DFT results

Within optB88-vdW, monoclinic MgAu2SnSSe3 (space group Cm, No. 8) is found to have a ΔH_f of -0.4 eV/atom.

Pt2Co3Rh (space group Pmm2) was studied in DFT-r2SCAN, where its net magnetic moment μ equals 1.3 Bohr magnetons per atom.

GeTe (11-20) (R3m) covered by CoSi2 (110) (Fm-3m) was studied in r²SCAN+rVV10, where its closest atomic contact across the interface equals 2.28 Å and its interface dipole potential step ΔV equals 0.33 eV.

Within DFT-r2SCAN, monoclinic SrAl2Ge2O8 (space group C2/c, No. 15) is found to have an electron effective mass at 12° from [10−1] of 0.46 m0 and an electron effective mass perpendicular to that direction of 0.45 m0.

YAg on 4H-SiC(000-1) was studied in DFT-r2SCAN, where its interface energy equals 1.23 J/m^2.

Within HSE06+D3, PbSiP2 (space group I-42d) is found to have a theoretical band gap of 0.4 eV.

monoclinic Mg2SnGeN4 (space group Pc, No. 7) was studied in DFT-PBEsol, where its harmonic mean of the directional hole effective masses equals 0.500 m0, its G_VRH equals 71.12 GPa, its polycrystalline Young's modulus (Hill) equals 182.4 GPa, its frequency of the highest optical mode at Γ in the computed cell equals 715.1 cm-1, its excess enthalpy over a mechanical mixture of Pna21 MgGeN2 and Pna21 MgSnN2 equals 5.132 meV/atom and its VRH Poisson's ratio equals 0.282.

Within r²SCAN+rVV10, monoclinic Cu2HgSiTe2Se2 (space group C2, No. 5) (at 300 kelvin) is found to have a κ_L,a of 1.4 W/m·K, a κ_L along b of 1.6 W/m·K and a lattice thermal conductivity along the c axis of 1.7 W/m·K.